| Formula | Symmetry | System | Theory | Remark | Result |
|---|---|---|---|---|---|
| Zn2As2O7 | C2/c | N on O's site, site 8f at 0.13 0.5 0.77 | r2SCAN with HSE06 band edges | - | (0/−) CTL above the VBM 1.84 eV; (0/−) CTL below the CBM 2.35 eV |
| hexagonal Ba2Mg6Al3 | No. 189 | - | r²SCAN | - | interband part of Im ε(ω) at a photon energy of 3 eV 10; interband part of Im ε(ω) at a photon energy of 5 eV 2.4 |
| hexagonal MgTi4SnC2 | No. 187 | - | r²SCAN | - | real part of the dielectric function at 633 nm -0.02; imaginary permittivity ε″ at 633 nm 17 |
| GdFeO3 perovskite | - | - | r²SCAN | - | average spin moment per Gd atom including induced moments 6.99 μ_B; average spin moment per Fe atom including induced moments 4.71 μ_B |
| DyPtPb | F-43m | - | MS-B86bl | not the ground state | magnetic moment 1.7 μB/atom |
| tetragonal Ni5Zn2Sn | No. 139 | - | r²SCAN | - | total DOS at the Fermi energy calculated with SOC 0.47 per eV per atom |
| hexagonal TiCu2Al | No. 194 | - | LDA | - | density of electronic states g(E) within roughly 0.2 eV on either side of the Fermi level 0.448 states/eV per atom |
| tetragonal ZnBeGe2N4 | No. 82 | Be vacancy defect (Vac(Be)), equilibrated with the crystal's decomposition phases | r2SCAN with HSE06 band edges | further charges may be stable | ΔE_f(q = -1) with the Fermi energy at the VBM 6.74 eV; ΔE_f(q = -2) with the Fermi energy at the VBM 8.45 eV |
| kesterite Cu2ZnSnS4 | - | Sb at the Sn position (Sb(Sn)), growth conditions giving the lowest defect formation energy | r2SCAN with HSE06 band edges | - | ΔE_f(q = +1) with the Fermi energy at the VBM 0.31 eV; ΔE_f(q = 0) with the Fermi energy at the VBM 0.98 eV; ΔE_f(q = -1) with the Fermi energy at the VBM 2.14 eV |
| trigonal NbSiC2 | No. 156 | - | GGA-PBEsol | - | atomic volume 12 Å³ per atom |
| R-3m AgScO2(01-12)/R-3m KLaTe2(01-12) interface | - | - | r2SCAN+rVV10 with HSE06 band edges | - | valence band step from KLaTe2 to AgScO2 -1.50 eV; conduction band step from KLaTe2 to AgScO2 0.06 eV |
| tetragonal Sc2MnRuCo4C2 | No. 139 | - | GGA-PBEsol | - | magnetic moment 0.3 μB/atom |
| o-HfO2 | No. 29 | Sc–Sr complex (Sc(Hf)–Sr(Hf)) | r²SCAN | the host may rearrange around Sc_Hf–Sr_Hf(+1); the host may rearrange around Sr_Hf(+1) | binding energy (energy cost of separating the pair) for (Sc(Hf)–Sr(Hf))^+ formed from Sc(Hf)^0 + Sr(Hf)^+ 0.67 eV |
| rhombohedral Ag2ZnIn | No. 160 | - | r²SCAN | - | calculated band gap 0.0 eV |
| monoclinic BaHf2O5 | No. 12 | antisite Hf on the Ba sublattice (Hf(Ba)), Wyckoff position 4i (0.15, 0, 0.5) | HSE06 | further charges may be stable | (2+/+) CTL above the VBM 4.49 eV; (2+/+) CTL below the CBM 0.62 eV |
| single-layer WSSe (S side down) contacted by TaC(100) | - | - | r2SCAN+rVV10 | - | unrelaxed W_sep 0.610 J m⁻²; interfacial separation d_int 3.048 Å; work function Φ of the contact 3.619 eV; shift of the vacuum level caused by the 2D overlayer -0.068 eV |
| Na2UTe2O10 | C2/m | holes | HSE06 with spin–orbit coupling | The holes are so heavy that they may hop rather than move in bands, which the calculation assumes | maximum power factor divided by relaxation time at 300 K 11 ×10¹⁰ W/(m K² s); maximum power factor divided by relaxation time at 600 K 12 ×10¹⁰ W/(m K² s); maximum power factor divided by relaxation time at 900 K 12 ×10¹⁰ W/(m K² s) |
| tetragonal Cu3Ag | No. 139 | in the unit cell of Cu3In | HSE06 | - | density of electronic states g(E) within roughly 0.2 eV on either side of the Fermi level 0.272 states/eV per atom |
| tetragonal Y5BTe4 | No. 79 | - | r2SCAN+rVV10 | - | plasma energy ħω_p 3.23 eV; rms Fermi velocity ⟨v_F²⟩^(1/2) 5.30 ×10⁵ m/s; ρλ 25.4 ×10⁻¹⁶ Ω m²; minimum plasma energy ħω_p 2.96 eV; ħω_p (max) 3.70 eV; figure of merit ρλ along the optimal transport axis 20.4 ×10⁻¹⁶ Ω m² |
| ScPd2Au | P4/mmm | - | PET-OMat-S (machine-learned potential) | - | ΔH_f -0.8 eV per atom |
| trigonal LiIrTeO6 | No. 163 | - | r²SCAN | - | plasma energy ħω_p 1.26 eV; rms Fermi velocity ⟨v_F²⟩^(1/2) 2.02 ×10⁵ m/s; ρλ 67.5 ×10⁻¹⁶ Ω m²; minimum plasma energy ħω_p 0.06 eV; ħω_p (max) 1.55 eV; figure of merit ρλ along the optimal transport axis 45.0 ×10⁻¹⁶ Ω m² |
| LaPd2Ga4 | Pnma | - | r²SCAN | - | density of electronic states at ε_F 0.36 per eV per atom |
| largely disordered HfLu electrode on HfO2 | - | - | r²SCAN | a learned potential made the glass | Φ_m of the separated electrode 3.369 eV; rigid work of separation 4.426 J m⁻² |
| Lu4Zr3O12 | P1 | O vacancy, site 1a at 0.57 0.12 0.46, in the growth that favours it most | r2SCAN with HSE06 band edges | further charges may be stable | formation energy with the Fermi level at midgap -0.97 eV |
| In in place of Si at the interface of Al(001) on Si(001) | - | 1.69×10¹⁴ per cm² | r²SCAN | another sort of site lies lower; a lone dopant may differ; an idealized interface; this method failed its lab check | electron Schottky barrier height 0.61 eV; hole barrier height 0.17 eV |
| triclinic Lu3CuO6 | No. 2 | temperature: 300, mass of: Lu, mass: 69.7 | Boltzmann equation in r2SCAN+U, with Lu's mass set to 69.7 | - | interband tunnelling share of the lattice thermal conductivity at 300 K (Boltzmann equation, r²SCAN+U, modified mass for one element) 5.00 %; relative contribution of four-phonon processes to the scattering of heat-carrying modes at 300 K, from the r²SCAN+U Boltzmann transport equation with the atomic mass of one element modified 8.0 %; Λ_50 at 300 K (phonon BTE, r2SCAN+U, mass of one element changed) 74.7 nm; lattice thermal conductivity along the a axis at 300 K from the Boltzmann transport equation using r²SCAN+U, with the mass of one element altered 9.52 W/m-K; r2SCAN+U phonon thermal conductivity in the b direction at 300 K from the Boltzmann transport equation with one element's atomic mass changed 9.09 W/m-K; c-axis lattice thermal conductivity at 300 K from the Boltzmann transport equation in r2SCAN+U with the atomic mass of one element modified 7.41 W/m-K |
| trigonal Cs2KNiBr6 | No. 164 | - | r2SCAN+U+rVV10 | - | ΔH_f -1.4 eV per atom |
| δ-GaSe | P63mc | As on Se's site, site 2b at 1/3 2/3 0.61, in the growth that favours it most | r2SCAN+rVV10 with HSE06 band edges | - | ΔE_f(q = 0) with the Fermi energy at the VBM 1.32 eV; ΔE_f(q = -1) with the Fermi energy at the VBM 1.40 eV |
| orthorhombic AgCu2PS4(110) slab | No. 31 | top layer AgS, then CuS | r²SCAN | - | out-of-plane displacement of outer sulfur atoms (positive away from the slab centre) 0.07 Å; out-of-plane displacement of outer silver atoms (positive away from the slab centre) -0.48 Å |
| monoclinic TaSnPt2Se8 | No. 6 | neutral antisite Ta on the Pt sublattice (Ta(Pt)) (site 1 of 2), vs. pure elements, 24 atoms/cell | MACE-MPA-0 (machine-learned potential) | doubtful: it includes the strain energy of another functional's geometry | E_f -1.0 eV |
| monoclinic Ca5SnS6 | No. 12 | - | r²SCAN | - | average second-order on-site IFC of Ca atoms 84 N/m; average second-order on-site IFC of Sn atoms 63 N/m; average second-order on-site IFC of S atoms 82 N/m |
| trigonal NaLiNbBr6 | No. 163 | - | r2SCAN+rVV10 | - | V_zz(Na) -0.177 ×10²¹ V/m²; asymmetry parameter of the electric field gradient at Na 0.65; Na quadrupolar coupling constant C_Q (absolute value) 0.445 MHz; highest zero-field quadrupole resonance frequency of the Na nuclei 0.238 MHz; V_zz(Li) -0.011 ×10²¹ V/m²; asymmetry parameter of the electric field gradient at Li 0.96 |